LDA gives Hf₃TiO₈ in #25 a cell volume V of 275.4 Å³ and a number of formula units Z of 2. LDA gives KLiMgSe₂ in #119 a unit-cell volume (Z = 2) of 232.0 Å³. HSE06 predicts that Nb₄Au₃ in #191 has a unit cell volume (7 atoms) of 124.1 Å³. SevenNet-l3i5 (machine-learned potential) gives CaRuO₃ (calcium ruthenium trioxide) in #167 a unit cell volume (hexagonal axes) of 355.7 Å³ and a number of atoms in the cell of 30. PBEsol gives Cd₂SnZnO₄ in #44 a conventional cell volume of 257.9 Å³ and a number of formula units Z of 2. HSE06 gives ZrIrPtNi in #47 (remark: doubtful: the cells may be in different spin or electronic states, so their differences needn't come from the stated change) a unit cell volume of 60.36 Å³ and a number of formula units Z of 1. PET-OMat-S (machine-learned potential) gives SrMg2Ge2 in I4/mmm a volume of the conventional unit cell of 237.9 Å³ and a number of formula units Z of 2. HSE12s predicts that Ta₃Zr₂CN₄ in #156 has a unit cell volume of 113.1 Å³ and a number of atoms in the cell of 10. r2SCAN gives La₃AmO₇ in #63 a unit-cell volume of 706.6 Å³, a number of formula units Z of 4 and a volume per atom of 16.06 Å³. r2SCAN predicts that monoclinic bismuth iron molybdate has a volume of the unit cell of 995.0 Å³ and a number of formula units Z of 4. r2SCAN predicts that La₄IrCu₂Si₃HBr in #160 has a unit cell volume (hexagonal axes) of 778.7 Å³ and a number of atoms in the cell of 36. PBE0 predicts that Ba₂Zr₃F₁₆ in #2 has a volume of the conventional unit cell of 435.1 Å³ and a number of atoms in the cell of 21.